Simulation summary

Calculations on ScHfRe3Al (P63mc) with DFT-PBEsol yield a net magnetic moment per f.u. of 0.00 μ_B.

Calculations on CsRbCu2Se2 (Amm2, orthorhombic) with r2SCAN+rVV10 yield a total magnetic moment per formula unit of 0.00 μB.

Calculations on Ge2BrCl3 (P21/m, monoclinic) with optB86b-vdW yield a magnetic moment per formula unit of 0.00 μB.

Calculations on MgPd6In (Fm-3m, cubic) with DFT-r2SCAN yield a net moment per formula unit of 0.00 μB.

With r2SCAN+U+rVV10, we obtain for HgNi2I6 (P-31m, trigonal) a magnetic moment of 0.00 μB/formula unit.

Calculations on PbNi2F6 (P-31m) with DFT-HSE06 (remark: other calculations of this phase find no net moment) yield a net magnetic moment per f.u. of 4.00 μ_B.

With optB88-vdW, we obtain for Co2PtNiCu4 (P3m1) (remark: another spin order may be lower) a magnetic moment per formula unit of 3.34 μB.

With DFT-r2SCAN, we obtain for ErNi6Pt24Pb (P4/mmm, tetragonal) (remark: 4f moments left out; the magnetic order is undecided) a total spin moment per formula unit of 11.12 μB.

Calculations on Fe2CoCu (I4/mmm, tetragonal) with DFT-PBEsol yield a magnetic moment of 6.63 μB per formula unit.

With r2SCAN+rVV10, we obtain for PbHg30Be8TcSe40 (P1) (remark: the magnetic order is undecided) a magnetic moment per formula unit of 4.97 μB.

With r2SCAN+rVV10, we obtain for MgHgGe2As4 (I-4, tetragonal) a net magnetic moment per f.u. of 0.00 μ_B.

Calculations on Bi4MgO8 (P-1) with DFT-r2SCAN yield a total spin moment of 0.00 μB per formula unit.

With DFT-r2SCAN, we obtain for W31In (Fm-3m, cubic) a net magnetic moment per f.u. of 0.00 μ_B.

With r2SCAN+rVV10, we obtain for K2SnI6 (I4/m) a total spin moment of 0.00 μB/formula unit.

Calculations on Mn2RuC6As6 (P-31m) with mBEEF (remark: another spin order may be lower) yield a net moment per formula unit of 10.00 μB.

Calculations on ZrVF6 (I4/mmm, tetragonal) with PBEsol+U yield a total spin moment of 0.00 μB per formula unit.